DFT results

Crystal & Symmetry & Functional & Remark & Result \\
\hline
TbCo2B2 & I4/mmm, no. 139 & r2SCAN meta-GGA & - & maximum phonon frequency 640 cm-1; phonon band center 344 cm-1; Debye temperature from the mean phonon frequency 659 K; largest gap in the vibrational density of states (VDOS) 95 cm-1; zero-point energy 63.9 meV per atom; specific heat capacity at constant volume c$_V$ (T = 298 K) 0.324 J g⁻¹ K⁻¹ \\
W2N3 & P63/mmc & r2SCAN+rVV10 & has imaginary modes & maximum phonon frequency 713 cm-1 \\
RbY(SeO$_3$)Cl$_2$ & P$\bar{1}$ & r2SCAN meta-GGA & - & maximum phonon frequency 862 cm-1 \\
beta-zirconium(IV) molybdate & - & r2SCAN meta-GGA & - & maximum phonon frequency 1030 cm-1; phonon band center 404 cm-1; Debye temperature from the mean phonon frequency 774 K; largest gap in the vibrational density of states (VDOS) 52 cm-1; zero-point energy 75.1 meV per atom; specific heat capacity at constant volume c$_V$ (T = 298 K) 0.483 J g⁻¹ K⁻¹ \\
BaGeN$_2$ & Cmce & r2SCAN meta-GGA & - & maximum phonon frequency 882 cm-1; phonon band center 330 cm-1; Debye temperature from the mean phonon frequency 632 K; largest gap in the vibrational density of states (VDOS) 55 cm-1; zero-point energy 61.3 meV per atom; specific heat capacity at constant volume c$_V$ (T = 298 K) 0.328 J g⁻¹ K⁻¹ \\
NbP4O12 & C2/c & r2SCAN meta-GGA & - & maximum phonon frequency 1377 cm-1; frequency of the highest longitudinal optical (LO) mode at the Γ point 1371 cm-1; phonon band center 536 cm-1; Debye temperature from the mean phonon frequency 1029 K; largest gap in the vibrational density of states (VDOS) 120 cm-1; zero-point energy 99.8 meV per atom \\
SrVHO$_2$ & P4/mmm & r2SCAN meta-GGA & - & maximum phonon frequency 1810 cm-1; frequency of the highest longitudinal optical (LO) mode at the Γ point 1624 cm-1; phonon band center 455 cm-1; Debye temperature from the mean phonon frequency 873 K; largest gap in the vibrational density of states (VDOS) 583 cm-1; zero-point energy 84.6 meV per atom \\
LaAgO$_2$ (lanthanum silver oxide) & P6$_3$/mmc & r2SCAN meta-GGA & - & maximum phonon frequency 621 cm-1; phonon band center 243 cm-1; Debye temperature from the mean phonon frequency 467 K; largest gap in the vibrational density of states (VDOS) 44 cm-1; zero-point energy 45.2 meV per atom; specific heat capacity at constant volume c$_V$ (T = 298 K) 0.309 J g⁻¹ K⁻¹ \\
α-calcium zinc phosphate & - & r2SCAN meta-GGA & - & maximum phonon frequency 1195 cm-1; frequency of the highest longitudinal optical (LO) mode at the Γ point 1195 cm-1; phonon band center 457 cm-1; Debye temperature from the mean phonon frequency 877 K; largest gap in the vibrational density of states (VDOS) 260 cm-1; zero-point energy 85.0 meV per atom \\
In$_3$Te$_4$ (indium telluride) & R$\bar{3}$m & r2SCAN+rVV10 & - & maximum phonon frequency 159 cm-1; phonon band center 93 cm-1; Debye temperature from the mean phonon frequency 178 K; largest gap in the vibrational density of states (VDOS) 0 cm-1; zero-point energy 17.2 meV per atom; specific heat capacity at constant volume c$_V$ (T = 298 K) 0.200 J g⁻¹ K⁻¹ \\
EuGa2As2O7 & R32 & r2SCAN meta-GGA & - & maximum phonon frequency 981 cm-1; frequency of the highest longitudinal optical (LO) mode at the Γ point 981 cm-1; phonon band center 343 cm-1; Debye temperature from the mean phonon frequency 657 K; largest gap in the vibrational density of states (VDOS) 201 cm-1; zero-point energy 63.7 meV per atom \\